Ba2Ge2Te5 in Pna21, V_Te center, site 4a at 0.08 0.7 0.55 | DFT-HSE06 (remark: further charges may be stable; From another starting structure this defect rearranged the whole cell, so a lower form exists, its energies are upper limits, and its levels may be wrong) | trap level E_t − E_v (2+/0): 0.50 eV | trap depth E_c − E_t (2+/0): 0.84 eV
GaN (gallium mononitride), S_N-N_i complex | DFT-r2SCAN (remark: the host may rearrange around S_N–N_i(+2)) | trap level E_t − E_v (2+/+): -0.03 eV
Zr2Pt2GaBi in I-42d, Te_Bi center | DFT-HSE06 (remark: further charges may be stable) | trap level E_t − E_v (+/0): 1.22 eV | trap depth E_c − E_t (+/0): 0.02 eV
AgCuS in Pnma, interstitial H | DD-RSH-CAM | trap level E_t − E_v (+/−): 0.83 eV | trap depth E_c − E_t (+/−): 0.51 eV
Ba2CaTe3 in P-3m1, Te vacancy, site 2d at 1/3 2/3 0.86 | r2SCAN+rVV10 with HSE06 band edges (remark: further charges may be stable) | trap level E_t − E_v (2+/+): 1.09 eV | trap depth E_c − E_t (2+/+): 1.09 eV | trap level E_t − E_v (+/0): 2.10 eV | trap depth E_c − E_t (+/0): 0.08 eV
monoclinic HfO2 in P21/c, C on O's site next to Ca on Hf's site | DFT-r2SCAN (remark: the host may rearrange around C_O–Ca_Hf(+4)) | trap level E_t − E_v (4+/2+): 1.64 eV
Mg2AsN3 in Cmc21, N on As's site | r2SCAN with HSE06 band edges | trap level E_t − E_v (−/2−): 3.37 eV | trap depth E_c − E_t (−/2−): 0.73 eV
Ruddlesden-Popper distrontium stannate in I4/mmm, Al_Sn center | r2SCAN with HSE06 band edges (remark: further charges may be stable) | trap level E_t − E_v (0/−): 1.39 eV | trap depth E_c − E_t (0/−): 3.12 eV
β-GaSe in P63/mmc, Se vacancy | DD-RSH-CAM | trap level E_t − E_v (0/−): 1.46 eV | trap depth E_c − E_t (0/−): 0.73 eV | trap level E_t − E_v (−/2−): 1.89 eV | trap depth E_c − E_t (−/2−): 0.31 eV
MgZnSe2 in Pmn21, Al_Mg center | r2SCAN+rVV10 with HSE06 band edges | trap level E_t − E_v (+/0): 2.97 eV | trap depth E_c − E_t (+/0): 0.04 eV
AgGaSiSe4 in I-4, Si on Ga's site | DFT-HSE06 | trap level E_t − E_v (+/−): 2.08 eV | trap depth E_c − E_t (+/−): 0.56 eV
GeS2 (germanium disulphide) in P42/nmc, V_Ge center | DFT-HSE06 (remark: further charges may be stable) | trap level E_t − E_v (+/0): 0.39 eV | trap depth E_c − E_t (+/0): 1.87 eV | trap level E_t − E_v (0/2−): 1.60 eV | trap depth E_c − E_t (0/2−): 0.66 eV
4H-carborundum, N_C center, site 2b at 1/3 2/3 0.44 | DD-RSH-CAM (remark: further charges may be stable) | trap level E_t − E_v (+/0): 3.31 eV | trap depth E_c − E_t (+/0): 0.05 eV [expt.: SiC (4H, P63mc): defect level below the conduction band 70 meV (for N, donor, approximate), defect level below the conduction band 0.033 eV (single crystal, for N, donor, activation energy)]
Mg2GeO4 in #74, Mg-site Sm, 4e (0, 0.25, 0.64) | DFT-HSE06 (remark: 4f levels left out) | trap level E_t − E_v (+/0): 4.87 eV | trap depth E_c − E_t (+/0): 0.06 eV
LiNbO3-type MgTiO3 in R3c, Ti vacancy | DFT-HSE06 (remark: further charges may be stable) | trap level E_t − E_v (4+/3+): 1.13 eV | trap depth E_c − E_t (4+/3+): 3.98 eV | trap level E_t − E_v (+/0): 1.94 eV | trap depth E_c − E_t (+/0): 3.17 eV
melt-quenched amorphous La2O3, Co_i center, mean over sites | DFT-HSE06 (remark: this method failed its lab check; a learned potential made the glass) | trap level E_t − E_v (3+/2+): 1.44 eV | trap depth E_c − E_t (3+/2+): 3.33 eV | trap level E_t − E_v (2+/+): 3.21 eV | trap depth E_c − E_t (2+/+): 1.56 eV